Ba6PTe2I3 (#12) was studied in r2SCAN+rVV10, where its energy above hull equals 0.0 meV/atom, its cohesive energy equals 4.02 eV/atom, its states at Fermi level equals 0.39 per eV per atom, its unenhanced Sommerfeld coefficient equals 10.9 mJ/(mol K²), its density equals 4.98 g/cm³ and its formation energy with spin-orbit coupling equals -1.822 eV/atom.
Within DFT (r2SCAN), Mg4Cu3Au (#123) is found to have an energy above hull of 72 meV/atom, a cohesive energy of 2.95 eV/atom, a states at Fermi level of 0.28 per eV per atom, an unenhanced Sommerfeld coefficient of 5.20 mJ/(mol K²), a density of 6.38 g/cm³ and a formation energy with spin-orbit coupling of -0.208 eV/atom.
Within DFT (r2SCAN), LaNi5P2 (#71) is found to have an energy above hull of 23 meV/atom, a cohesive energy of 4.95 eV/atom, a states at Fermi level of 0.71 per eV per atom, an unenhanced Sommerfeld coefficient of 13.44 mJ/(mol K²) and a density of 7.59 g/cm³.
LaBrCl (Cmcm) was studied in r2SCAN+rVV10, where its energy above hull equals 42 meV/atom, its cohesive energy equals 4.62 eV/atom, its states at Fermi level equals 0.30 per eV per atom, its unenhanced Sommerfeld coefficient equals 2.13 mJ/(mol K²) and its density equals 5.13 g/cm³.
Within DFT (r2SCAN), Zr6ON (#163) is found to have an energy above hull of 0.0 meV/atom, a cohesive energy of 6.50 eV/atom, a states at Fermi level of 0.66 per eV per atom, an unenhanced Sommerfeld coefficient of 12.40 mJ/(mol K²) and a density of 6.61 g/cm³.
Within DFT (r2SCAN), Ca2Rh3Ir3B4 (#10) is found to have an energy above hull of 11 meV/atom, a cohesive energy of 6.23 eV/atom, a states at Fermi level of 0.17 per eV per atom, an unenhanced Sommerfeld coefficient of 4.8 mJ/(mol K²), a density of 10.63 g/cm³ and a formation energy with spin-orbit coupling of -0.663 eV/atom.
Within DFT (r2SCAN), Nb2MnFe5B2 (#127) is found to have an energy above hull of 179 meV/atom, a cohesive energy of 5.34 eV/atom, a states at Fermi level of 0.68 per eV per atom, an unenhanced Sommerfeld coefficient of 16.0 mJ/(mol K²) and a density of 8.13 g/cm³.
Within DFT (r2SCAN), GdAu3Al7 (#167) is found to have an energy above hull of 2 meV/atom, a cohesive energy of 4.14 eV/atom, a states at Fermi level of 0.18 per eV per atom, an unenhanced Sommerfeld coefficient of 4.7 mJ/(mol K²), a density of 7.88 g/cm³ and a formation energy with spin-orbit coupling of -0.588 eV/atom.
Within DFT (r2SCAN), ordered Ta0.5Nb0.5Pt7 (#123) is found to have an energy above hull of 40 meV/atom, a cohesive energy of 6.29 eV/atom, a states at Fermi level of 0.78 per eV per atom, an unenhanced Sommerfeld coefficient of 14.80 mJ/(mol K²), a density of 20.16 g/cm³ and a formation energy with spin-orbit coupling of -0.402 eV/atom.
LaCrSb3 (lanthanum chromium triantimonide) (#57) was studied in r2SCAN+rVV10, where its energy above hull equals 25 meV/atom, its cohesive energy equals 3.93 eV/atom, its states at Fermi level equals 0.43 per eV per atom, its unenhanced Sommerfeld coefficient equals 5.05 mJ/(mol K²), its density equals 7.13 g/cm³ and its formation energy with spin-orbit coupling equals -0.662 eV/atom.
Within DFT (r2SCAN), Y4Ta2Ge3C3 (#15) is found to have an energy above hull of 97 meV/atom, a cohesive energy of 6.30 eV/atom, a states at Fermi level of 0.32 per eV per atom, an unenhanced Sommerfeld coefficient of 9.0 mJ/(mol K²), a density of 7.54 g/cm³ and a formation energy with spin-orbit coupling of -0.725 eV/atom.
V2ZnAl (P4/mmm) was studied in DFT (r2SCAN), where its energy above hull equals 0.0 meV/atom, its cohesive energy equals 3.87 eV/atom, its states at Fermi level equals 0.31 per eV per atom, its unenhanced Sommerfeld coefficient equals 2.96 mJ/(mol K²) and its density equals 5.68 g/cm³.
Within DFT (r2SCAN), UPuFeIr (#216) is found to have an energy above hull of 54 meV/atom, a cohesive energy of 5.47 eV/atom, a states at Fermi level of 0.86 per eV per atom, an unenhanced Sommerfeld coefficient of 8.16 mJ/(mol K²), a density of 17.55 g/cm³ and a formation energy with spin-orbit coupling of -0.383 eV/atom.
Within DFT (r2SCAN), BaCa2 (#227) is found to have an energy above hull of 15 meV/atom, a cohesive energy of 2.06 eV/atom, a states at Fermi level of 0.95 per eV per atom, an unenhanced Sommerfeld coefficient of 6.72 mJ/(mol K²) and a density of 2.26 g/cm³.
LaFe5P3 (#63) was studied in DFT (r2SCAN), where its energy above hull equals 25 meV/atom, its cohesive energy equals 4.76 eV/atom, its states at Fermi level equals 0.51 per eV per atom, its unenhanced Sommerfeld coefficient equals 10.89 mJ/(mol K²) and its density equals 6.54 g/cm³.
Within DFT (r2SCAN), Y5Rh4In (P4/mmm) is found to have an energy above hull of 18 meV/atom, a cohesive energy of 5.30 eV/atom, a states at Fermi level of 0.44 per eV per atom, an unenhanced Sommerfeld coefficient of 10.3 mJ/(mol K²) and a density of 7.57 g/cm³.
Within DFT (r2SCAN), SmNi2Ge2 (#139) is found to have an energy above hull of 0.0 meV/atom, a states at Fermi level of 0.63 per eV per atom, an unenhanced Sommerfeld coefficient of 7.50 mJ/(mol K²) and a density of 8.41 g/cm³.
FeRhF (#10) was studied in DFT (r2SCAN), where its energy above hull equals 408 meV/atom, its cohesive energy equals 4.52 eV/atom, its states at Fermi level equals 0.51 per eV per atom, its unenhanced Sommerfeld coefficient equals 3.57 mJ/(mol K²) and its density equals 7.99 g/cm³.
Within DFT (r2SCAN), Y4W2Ge3C3 (#15) is found to have an energy above hull of 94 meV/atom, a cohesive energy of 6.13 eV/atom, a states at Fermi level of 0.37 per eV per atom, an unenhanced Sommerfeld coefficient of 10.4 mJ/(mol K²), a density of 7.90 g/cm³ and a formation energy with spin-orbit coupling of -0.549 eV/atom.
CaPd4Bi2 (P42/mnm) was studied in DFT (r2SCAN), where its energy above hull equals 45 meV/atom, its cohesive energy equals 3.74 eV/atom, its states at Fermi level equals 0.39 per eV per atom, its unenhanced Sommerfeld coefficient equals 6.37 mJ/(mol K²), its density equals 10.1 g/cm³ and its formation energy with spin-orbit coupling equals -0.412 eV/atom.
Within DFT (r2SCAN), BaEuCu2P2 (#164) is found to have an energy above hull of 2 meV/atom, a cohesive energy of 4.08 eV/atom, a states at Fermi level of 0.36 per eV per atom, an unenhanced Sommerfeld coefficient of 5.04 mJ/(mol K²) and a density of 6.22 g/cm³.
Sb16Se3 (#166) was studied in r2SCAN+rVV10, where its energy above hull equals 13 meV/atom, its cohesive energy equals 2.84 eV/atom, its states at Fermi level equals 0.10 per eV per atom, its unenhanced Sommerfeld coefficient equals 4.6 mJ/(mol K²), its density equals 6.42 g/cm³ and its formation energy with spin-orbit coupling equals -0.061 eV/atom.
Within DFT (r2SCAN), WFe6Al5 (#65) is found to have an energy above hull of 75 meV/atom, a cohesive energy of 4.64 eV/atom, a states at Fermi level of 0.52 per eV per atom, an unenhanced Sommerfeld coefficient of 14.8 mJ/(mol K²), a density of 7.43 g/cm³ and a formation energy with spin-orbit coupling of -0.143 eV/atom.
Sr2PdPtN2 (Pmmm) was studied in DFT (r2SCAN), where its energy above hull equals 25 meV/atom, its cohesive energy equals 4.54 eV/atom, its states at Fermi level equals 0.37 per eV per atom, its unenhanced Sommerfeld coefficient equals 5.16 mJ/(mol K²), its density equals 7.43 g/cm³ and its formation energy with spin-orbit coupling equals -0.709 eV/atom.